Computed values

formula & symmetry & system & theory & result \\
\hline
WB2S4 & P3m1 & temperature: 300 & Boltzmann equation in r2SCAN+rVV10 & mean κ_lat at T = 300 K obtained by solving the phonon Boltzmann equation with r2SCAN force constants 129.67 W/(m·K); mode-averaged phonon linewidth normalized by frequency at 300 K in r2SCAN with van der Waals corrections 0.2 %; off-diagonal fraction κOD/κL at 300 K (BTE, r2SCAN) 0.00 % \\
PbGeO3 & Cmc21 & temperature: 300 & Boltzmann equation in r2SCAN & mean κ_lat at T = 300 K obtained by solving the phonon Boltzmann equation with r2SCAN force constants 1.39 W/(m·K); κ_lat along the lowest-conductivity axis (T = 300 K, BTE, r²SCAN) 1.23 W/(m·K); max/min LTC anisotropy at 300 K (DFT-r2SCAN + BTE) 1.34; r2SCAN BTE mode-averaged phonon linewidth normalized by frequency at 300 K 6.56 %; off-diagonal fraction κOD/κL at 300 K (BTE, r2SCAN) 19.57 % \\
NaZnSnSb & P2_12_12_1 & temperature: 300 & Boltzmann equation in r2SCAN & mean κ_lat at T = 300 K obtained by solving the phonon Boltzmann equation with r2SCAN force constants 1.16 W/(m·K); κ_lat along the lowest-conductivity axis (T = 300 K, BTE, r²SCAN) 0.97 W/(m·K); max/min LTC anisotropy at 300 K (DFT-r2SCAN + BTE) 1.42; r2SCAN BTE mode-averaged phonon linewidth normalized by frequency at 300 K 3.00 %; off-diagonal fraction κOD/κL at 300 K (BTE, r2SCAN) 11.42 % \\
Ga2SiTe & I-42d & temperature: 300 & Boltzmann equation in r2SCAN+rVV10 & mean κ_lat at T = 300 K obtained by solving the phonon Boltzmann equation with r2SCAN force constants 12.26 W/(m·K); κ_lat along the lowest-conductivity axis (T = 300 K, BTE, r²SCAN) 11.25 W/(m·K); max/min LTC anisotropy at 300 K (DFT-r2SCAN + BTE) 1.13; r2SCAN BTE mode-averaged phonon linewidth normalized by frequency at 300 K 0.59 %; off-diagonal fraction κOD/κL at 300 K (BTE, r2SCAN) 0.97 % \\